First-principles data

We ran r2SCAN on Ga10AgLa2 in I4/mmm and found that its interband ε_2 at 0.5 eV is 86, its interband ε_2 at 0.75 eV is 45, its interband ε_2 at 1 eV is 39, its interband ε_2 at 1.25 eV is 39, its interband ε_2 at 1.5 eV is 34 and its interband ε_2 at 2 eV is 29.
We ran r2SCAN on RuTcZr2 in Fm-3m and found that its interband ε_2 at 3 eV is 30 and its interband ε_2 at 5 eV is 12.
We ran r2SCAN on SnIn2La in P4/mmm and found that its interband ε_2 at 3 eV is 10 and its interband ε_2 at 5 eV is 7.7.
When Al4AgIrY2 in Amm2 is calculated with r2SCAN, the interband ε_2 at 3 eV is 13 and the interband ε_2 at 5 eV is 9.1.
When Co2YP2 in P4/nmm is calculated with r2SCAN, the interband ε_2 at 0.5 eV is 41, the interband ε_2 at 0.75 eV is 29, the interband ε_2 at 1 eV is 19, the interband ε_2 at 1.25 eV is 18, the interband ε_2 at 1.5 eV is 17 and the interband ε_2 at 2 eV is 15.
We ran r2SCAN on In4Au3Ba2Ge in P-4m2 and found that its interband ε_2 at 0.5 eV is 96, its interband ε_2 at 0.75 eV is 63, its interband ε_2 at 1 eV is 38, its interband ε_2 at 1.25 eV is 26, its interband ε_2 at 1.5 eV is 22 and its interband ε_2 at 2 eV is 16.
When Al5ZnTi4 in P4/m is calculated with r2SCAN, the interband ε_2 at 3 eV is 13 and the interband ε_2 at 5 eV is 11.
When Cu2AgTeSe in P2_1/m is calculated with r2SCAN, the interband ε_2 at 3 eV is 7.6 and the interband ε_2 at 5 eV is 7.8.
When Bi3Sr2 in Pnna is calculated with r2SCAN+rVV10, the interband ε_2 at 0.5 eV is 26, the interband ε_2 at 0.75 eV is 19, the interband ε_2 at 1 eV is 18, the interband ε_2 at 1.25 eV is 18, the interband ε_2 at 1.5 eV is 21 and the interband ε_2 at 2 eV is 15.
When W3Ti2As4 in Cm is calculated with r2SCAN, the interband ε_2 at 3 eV is 15 and the interband ε_2 at 5 eV is 12.
When ordered Hf0.75Zr0.25 in Imm2 is calculated with r2SCAN, the interband ε_2 at 3 eV is 18 and the interband ε_2 at 5 eV is 6.6.
We ran r2SCAN on La2W2Si2C in C2/m and found that its interband ε_2 at 0.5 eV is 33, its interband ε_2 at 0.75 eV is 30, its interband ε_2 at 1 eV is 25, its interband ε_2 at 1.25 eV is 24, its interband ε_2 at 1.5 eV is 22 and its interband ε_2 at 2 eV is 17.
When AlCu3Ni2 in Cmmm is calculated with r2SCAN, the interband ε_2 at 3 eV is 11 and the interband ε_2 at 5 eV is 7.0.
When Sn5InSr2 in Immm is calculated with r2SCAN, the interband ε_2 at 3 eV is 6.9 and the interband ε_2 at 5 eV is 5.2.
When Ga3Zn4Mg2 in P-1 is calculated with r2SCAN, the interband ε_2 at 3 eV is 14 and the interband ε_2 at 5 eV is 2.2.
When InNi2Mg8 in C2/m is calculated with r2SCAN, the interband ε_2 at 3 eV is 9.9 and the interband ε_2 at 5 eV is 2.1.